Simulation summary

1. Na3Cd2TcO6 (space group C2/m): r2SCAN shifted to the HSE06 gap photon energy at which the direct absorption coefficient reaches 10 μm⁻¹ 1.73 eV, ideal solar cell efficiency for a 0.5 μm thick absorber with direct absorption only 19.9 %
2. Sm₃Fe₅O₁₂ (space group Ia3̄d): r2SCAN+U shifted to the HSE06 gap photon energy at which the direct absorption coefficient reaches 10 μm⁻¹ 4.15 eV, coefficient of direct absorption for 589 nm light 0.00 per μm, ideal solar cell efficiency for a 0.5 μm thick absorber with direct absorption only 0.2 %
3. BaTaF₇ (space group Pa3̄): r2SCAN shifted to the HSE06 gap photon energy at which the direct absorption coefficient reaches 10 μm⁻¹ 8.18 eV, coefficient of direct absorption for 589 nm light 0.00 per μm, ideal solar cell efficiency for a 0.5 μm thick absorber with direct absorption only 0.0 %